{"compound": "SrPd2Sb", "space_group": "Pnma, orthorhombic", "system": "(100) face, 7.8 Å slab", "method": "r2SCAN", "computed band-gap energy [eV]": 0.00}
{"compound": "low-temperature 2H-BaMnO3", "method": "HSE06", "computed band-gap energy [eV]": 4.01}
{"compound": "Cd2Pb3O8", "space_group": "C2/m, monoclinic", "system": "keeping the Cd2Sn3O8 lattice", "method": "r2SCAN", "computed band-gap energy [eV]": 0.86}
{"compound": "K2TlCrBr6", "space_group": "P21/c, monoclinic", "method": "HSE06", "computed band-gap energy [eV]": 2.58}
{"compound": "TaNb2WGa2", "space_group": "P4mm, tetragonal", "system": "(1,1) superlattice", "method": "HSE06", "computed band-gap energy [eV]": 0.00}
{"compound": "CsRb3Mg2Sn2", "space_group": "Pm, monoclinic", "method": "HSE06", "computed band-gap energy [eV]": 0.60}
{"compound": "Rb3InBi2", "space_group": "Ibam, orthorhombic", "method": "HSE06", "computed band-gap energy [eV]": 0.63}
{"compound": "Ca6AuZn5", "space_group": "Cmmm", "system": "(100) surface, 7.7 Å film", "method": "r2SCAN", "computed band-gap energy [eV]": 0.00}
{"compound": "CeAgCd", "space_group": "P-62m", "system": "on the lattice of CeCuCd", "method": "HSE06", "computed band-gap energy [eV]": 0.00}
{"compound": "Zr2TiN", "space_group": "P63/mmc, hexagonal", "method": "HISS", "computed band-gap energy [eV]": 0.00}
{"compound": "CdBe4S4Se", "space_group": "I-4m2", "method": "HSE06", "computed band-gap energy [eV]": 3.75}
{"compound": "MgZn3S2Te2", "space_group": "C2, monoclinic", "system": "ε_[100] = +1.6%, uniaxial", "method": "HISS", "computed band-gap energy [eV]": 3.11}
{"compound": "SrAg6Si2", "space_group": "P4/mmm", "system": "on the lattice of CaAg6Si2", "method": "HSE06", "computed band-gap energy [eV]": 0.00}
{"compound": "In2Al3As3P2", "space_group": "R3m, rhombohedral", "system": "+0.5% (0001) biaxial strain", "method": "PBEsol", "computed band-gap energy [eV]": 1.26}
{"compound": "CsMnP", "space_group": "P4/nmm, tetragonal", "method": "HSE06", "computed band-gap energy [eV]": 1.54}
{"compound": "MgPdTeO6", "space_group": "P-31c, trigonal", "method": "HSE06", "computed band-gap energy [eV]": 3.44}
{"compound": "InGaTeS", "space_group": "R3m", "system": "Cm order with 100% unlike pairs", "method": "HSE06+D3", "computed band-gap energy [eV]": 1.32}
{"compound": "La2ZnGe2", "space_group": "C2/m", "method": "r2SCAN", "computed band-gap energy [eV]": 0.00}
{"compound": "Pd3Sn", "space_group": "Fm-3m, cubic", "system": "keeping the Li3Sn lattice", "method": "PBEsol+DMFT", "computed band-gap energy [eV]": 0.00}
{"compound": "Ca6W2N6O", "space_group": "R-3, rhombohedral", "system": "at a pressure of 9 GPa", "method": "r2SCAN+rVV10", "computed band-gap energy [eV]": 1.43}
{"compound": "Al2TeSeCl2", "space_group": "Cm, monoclinic", "method": "HSE06", "computed band-gap energy [eV]": 3.28}
{"compound": "Ba(O2)F3", "space_group": "P-1, triclinic", "method": "HSE06", "computed band-gap energy [eV]": 2.68}
{"compound": "ordered SnTe0.8S0.2", "space_group": "R3m, rhombohedral", "method": "HSE06", "computed band-gap energy [eV]": 0.17}
{"compound": "Ca3Cu2Ga2", "space_group": "Pbcm, orthorhombic", "method": "r2SCAN", "computed band-gap energy [eV]": 0.00}